{"compound": "Lu2ScS4", "space_group": "Cm, #8", "method": "DFT-r2SCAN", "volume of the conventional unit cell [Å³]": 304.2, "number of atoms in the cell": 14}
{"compound": "Li2Mn2Al3", "space_group": "I4/mmm", "method": "DFT-r2SCAN", "volume of the unit cell [Å³]": 210.8, "number of formula units Z": 2}
{"compound": "Sr2GaIrAsO3", "space_group": "P4/nmm, #129", "method": "DFT-r2SCAN", "unit cell volume [Å³]": 248.6, "number of formula units Z": 2}
{"compound": "Y3TiO", "space_group": "Pm-3m, #221", "method": "MS-PBEl", "unit-cell volume (5 atoms) [Å³]": 113.8}
{"compound": "BaYS2", "space_group": "R-3m, #166", "method": "DFT-r2SCAN", "volume of the conventional unit cell (hexagonal axes, Z = 3) [Å³]": 311.2}
{"compound": "CsInSnF6", "space_group": "P312, #149", "method": "SevenNet-l3i5 (machine-learned potential)", "volume of the conventional unit cell [Å³]": 216.1, "number of atoms in the cell": 9}
{"compound": "SnGe6Si", "space_group": "I-42m", "method": "r2SCAN+rVV10", "volume of the conventional unit cell [Å³]": 376.5, "number of atoms in the cell": 16}
{"compound": "TiCo5", "space_group": "F-43m", "method": "DFT-r2SCAN", "remark": "doubtful", "conventional cell volume [Å³]": 283.4, "number of atoms in the cell": 24}
{"compound": "Fe2V3Sb(PO4)6", "space_group": "P1, #1", "method": "r2SCAN+U", "volume of the conventional unit cell (Z = 1) [Å³]": 443.9}
{"compound": "MgAgInSn", "space_group": "Cm, #8", "method": "DFT (LDA)", "unit cell volume (Z = 2) [Å³]": 184.8}
{"compound": "CuC2S2O6F6", "space_group": "P-1", "method": "r2SCAN+rVV10", "unit cell volume [Å³]": 207.7, "number of atoms in the cell": 17, "volume per atom [Å³]": 12.22}
{"compound": "Ca2NBr (calcium nitride bromide)", "space_group": "R-3m, #166", "method": "DFT-PBEsol", "unit cell volume (hexagonal axes, 12 atoms) [Å³]": 238.5}